Simulation summary

* tetragonal Ti-Nb-Zn compound TiNbZn2 [P4/mmm]: DFT-PBEsol unit-cell volume (4 atoms) 60.44 Å³
* BiScS3 [R3c]: rev-vdW-DF2 cell volume V (hexagonal axes, 30 atoms) 711.9 Å³
* orthorhombic scandium indium nitride Sc2InN3 [Immm]: PET-OMat-S (machine-learned potential) cell volume V 144.3 Å³, number of atoms in the cell 12
* trigonal barium niobium oxide Ba8Nb7O24 [P3m1]: DFT-r2SCAN unit cell volume 564.7 Å³, number of atoms in the cell 39
* tetragonal Al3NAs2 [I-4m2]: DFT-PBE conventional cell volume (12 atoms) 218.1 Å³
* monoclinic ordered Zr0.5Ti0.5Se2 [P2/m]: vdW-DF3-opt2 volume of the unit cell 138.9 Å³, number of atoms in the cell 6, volume per atom 23.15 Å³
* monoclinic Cs2Rh2SeS3 [Cm]: DFT-PBEsol unit-cell volume (16 atoms) 356.5 Å³
* monoclinic NaFeO2 (sodium ferrite) [C2/m]: DFT-PBEsol volume of the conventional unit cell (8 atoms) 83.89 Å³
* Mn8CoNi3Al4 [P-43m]: DFT-r2SCAN conventional cell volume (Z = 1) 204.5 Å³, volume per atom 12.78 Å³
* monoclinic copper bismuth oxide CuBiO2 [C2/m]: DFT-PBEsol cell volume V (Z = 4) 269.4 Å³
* cubic CaSiO3 perovskite [Pm-3m]: N12 unit cell volume (Z = 1) 44.60 Å³
* SrLa2HfO6 [P21/c]: DFT (LDA) conventional cell volume 293.0 Å³, number of atoms in the cell 20
* Ba3HfTa2Se9 [P63/mmc]: r2SCAN+U volume of the unit cell (30 atoms) 825.6 Å³
* rhombohedral magnesium palladium oxide MgPd3O7 [R-3]: r2SCAN+rVV10 unit cell volume (hexagonal axes) 774.2 Å³, number of formula units Z 6
* monoclinic InAl2BN4 [P2/m]: PET-OMat-S (machine-learned potential) unit cell volume (8 atoms) 75.51 Å³
* triclinic Sb4Te4Se3S [P1]: DFT-PBEsol unit cell volume 346.6 Å³, number of formula units Z 1
* Rb2Pt3Se4 [Fmmm]: r2SCAN+rVV10 unit cell volume 960.5 Å³, number of atoms in the cell 36, volume per atom 26.68 Å³
* trigonal Pb3C2Ge [P3m1]: DFT-r2SCAN cell volume 276.0 Å³, number of formula units Z 2
* tetragonal TiSi2 (titanium disilicide) [I4/mmm]: PET-OMAD-S (machine-learned potential) volume of the conventional unit cell (Z = 2) 83.58 Å³
* Li2CaZr2N4 [R-3m]: DFT-r2SCAN unit cell volume (hexagonal axes, Z = 3) 310.8 Å³, volume per atom 11.51 Å³
* Hf2ZrSnS8 [P2/m]: r2SCAN+D3(BJ) unit-cell volume (12 atoms) 272.3 Å³
* orthorhombic Ta-Pt compound TaPt2 [Cmcm]: optB88-vdW conventional cell volume 197.0 Å³, number of formula units Z 4, volume per atom 16.42 Å³
* CsRbSeF6 [P3m1]: DFT-r2SCAN volume of the conventional unit cell (Z = 1) 159.9 Å³, volume per atom 17.76 Å³
* Bi2(SeO3)2(SeO4) [C2/c]: DFT-r2SCAN cell volume 901.2 Å³, number of formula units Z 4